Computed values

compound & symmetry & system & theory & remark & result \\
\hline
CoIrAl$_2$ & P4/mmm & - & r2SCAN & - & ⟨ε$_2$^inter⟩ (800–2500 nm) 25 \\
CsCuC$_2$ & P4/mmm & in the unit cell of RbCuC$_2$ & r²SCAN+D3(BJ) & - & directional harmonic mean hole mass ⟨1/m$_h$*⟩⁻¹ 0.663 m_0 \\
PdSnTe & F-43m & - & AM05 & - & E$_f$ -0.35 eV/atom \\
Fe$_4$Ni$_{15}$Zn & P4/mmm & - & r2SCAN & - & plasma energy 5.59 eV; v$_F$,rms 5.08 ×10⁵ m/s; ρ$_{0λ}$ product 10.4 ×10⁻¹⁶ Ω m²; plasma frequency along the direction where it is lowest 5.47 eV; maximum plasma frequency 5.64 eV; product of resistivity and electron mean free path along the most favourable axis 9.81 ×10⁻¹⁶ Ω m² \\
LaNi$_4$Ir & Cmmm & - & r2SCAN & - & plasma energy 3.77 eV; v$_F$,rms 3.23 ×10⁵ m/s; ρ$_{0λ}$ product 12.3 ×10⁻¹⁶ Ω m²; plasma frequency along the direction where it is lowest 3.15 eV; maximum plasma frequency 4.12 eV; product of resistivity and electron mean free path along the most favourable axis 10.4 ×10⁻¹⁶ Ω m² \\
ScZrTaO$_6$ & P4$_2$nm & - & MACE-MPA-0 (machine-learned potential) & - & compression modulus 192 GPa \\
cubic GaSb(100) on top of chalcopyrite ZnSnSb$_2$(100), fit 3 & - & - & r²SCAN+rVV10 & not checked against measurements & E$_v$(GaSb) - E$_v$(ZnSnSb$_2$) -0.13 eV; E$_c$(GaSb) - E$_c$(ZnSnSb$_2$) 0.11 eV \\
Fe$_{14}$CoNi & Cmmm & - & r2SCAN & - & Fe 3d orbital occupancy per atom 6.8; centroid of the occupied Fe 3d PDOS (E$_F$ = 0) -2.44 eV; Co 3d orbital occupancy per atom 7.8; centroid of the occupied Co 3d PDOS (E$_F$ = 0) -2.61 eV; Ni 3d orbital occupancy per atom 8.7; centroid of the occupied Ni 3d PDOS (E$_F$ = 0) -3.04 eV \\
NdAuGa3 & I4mm & - & r2SCAN & 4f levels left out & calculated band gap E$_g$ 0.00 eV \\
YV$_2$Fe$_5$Co$_5$ & Imm2 & - & r2SCAN & - & Fermi-level density of states 0.84 per eV per atom \\
SnTa$_3$S$_6$ & P6$_3$/mcm & - & r2SCAN & - & compression modulus 70 GPa \\
cuprite Cu$_2$O & - & H–N complex (H$_\text{i}$–N$_\text{O}$) & HSE06 & - & total magnetization for charge state q = 0 0 μB \\
Fr$_2$CuO$_2$ & I4/mmm & - & HSE06 & - & calculated band gap E$_g$ 0.00 eV \\
Ti2InS & R3m & (11-20) surface, 10.0 Å film & BEEF-vdW & doubtful: it includes the strain energy of another functional's geometry & E$_{surf}$ 1.23 J m-2 \\
fcc Pb(111) deposited on tetragonal PrOI(001) & - & - & r²SCAN+rVV10 & - & shortest distance across the interface 3.84 Å; interface dipole Δ 0.249 eV \\
Si6C4SnGe & Cm & - & rSCAN & doubtful: it includes the strain energy of another functional's geometry & mixing energy relative to Si$_3$C$_2$Sn and Si$_3$C$_2$Ge in the P3m1 structure 3.341 meV/atom \\